First-principles data

rutile RhO2 by PBEsol -> cell volume V (6 atoms) 61.38 Å³
Cr2 S5 Sn2 (space group P2/c) by HSE06+D3 -> cell volume V (Z = 2) 362.9 Å³